Computed values

When La$_6$Sn$_2$NF (Fm-3m, cubic) is calculated with r²SCAN+rVV10, the unit cell volume is 1046 Å³ and the number of atoms in the cell is 40.
When Ge$_3$Si$_4$C$_5$ (P3m1, trigonal) is calculated with PET-OMat-S (machine-learned potential), the conventional cell volume (Z = 1) is 154.0 Å³.
We ran r²SCAN+U on Zn$_7$Mo$_6$O$_{24}$ (P-1, triclinic) and found that its volume of the conventional unit cell (Z = 1) is 510.2 Å³.
When TaFeRuIn (F-43m, cubic) is calculated with r2SCAN, the unit cell volume (Z = 4) is 248.3 Å³.
We ran PBEsol on V2Ni2PtPd (Pmm2) and found that its cell volume V is 75.44 Å³ and its number of formula units Z is 1.
We ran r2SCAN on Ca$_2$AuZn$_6$ (P-3m1, trigonal) and found that its cell volume V is 165.4 Å³, its number of atoms in the cell is 9 and its volume per atom is 18.38 Å³.
When stannite copper zinc germanium sulfide is calculated with r2SCAN, the volume of the conventional unit cell (16 atoms) is 296.3 Å³.
When Sc$_2$InN$_3$ (C2/m, monoclinic) is calculated with PET-MAD-S 1.6 (machine-learned potential), the conventional cell volume is 281.3 Å³ and the number of formula units Z is 4.
When NaBiSSe (R3m, rhombohedral) is calculated with SevenNet-0 (machine-learned potential), the conventional cell volume (hexagonal axes, Z = 3) is 311.6 Å³ and the volume per atom is 25.97 Å³.
We ran r2SCAN on Sc5ZrIn4 (P4/mmm) and found that its conventional cell volume (Z = 1) is 226.4 Å³.
When Pb2SnSTe2 (Cm) is calculated with SG4, the unit-cell volume (12 atoms) is 354.2 Å³ and the volume per atom is 29.52 Å³.
We ran r²SCAN+rVV10 on Ac$_2$BiO$_2$ (Cmcm, orthorhombic) and found that its volume of the conventional unit cell (Z = 8) is 1029 Å³.
We ran r2SCAN on Sc$_3$Ni$_2$Zn (P4/mmm, tetragonal) and found that its cell volume is 99.02 Å³ and its number of formula units Z is 1.
When Na2LiSn (F-43m) is calculated with PBEsol, the unit cell volume is 381.3 Å³ and the number of formula units Z is 4.
When Sr2LaRu3O9 (P-3m1) is calculated with PBEsol, the unit-cell volume (Z = 1) is 180.6 Å³ and the volume per atom is 12.04 Å³.
We ran LDA on rock-salt SnSb (Fm-3m) and found that its cell volume is 220.7 Å³ and its number of formula units Z is 4.
We ran r2SCAN on orthorhombic GeS and found that its unit cell volume is 176.9 Å³, its number of formula units Z is 4 and its volume per atom is 22.11 Å³.
We ran r2SCAN on CaAlNi$_4$ (F-43m, cubic) and found that its unit cell volume is 320.5 Å³, its number of atoms in the cell is 24 and its volume per atom is 13.35 Å³.
When BaAl$_2$Sb$_2$O$_7$ (R32, rhombohedral) is calculated with r²SCAN+rVV10, the unit-cell volume (hexagonal axes) is 610.2 Å³ and the number of atoms in the cell is 36.
When TlY(BO3)2 (R-3) is calculated with r2SCAN, the conventional cell volume (hexagonal axes, 30 atoms) is 351.6 Å³.
We ran PBEsol on BP (R-3m) and found that its unit cell volume (hexagonal axes, Z = 6) is 141.9 Å³.
When VZnHgGa (Amm2, orthorhombic) is calculated with PBEsol, the unit cell volume (Z = 4) is 246.2 Å³.
When HfTiB$_3$ (Cmcm, orthorhombic) is calculated with r2SCAN, the volume of the unit cell (20 atoms) is 204.0 Å³.
We ran r2SCAN on RbSc$_3$S$_4$ (P6$_3$/mmc, hexagonal) and found that its cell volume is 332.6 Å³ and its number of atoms in the cell is 16.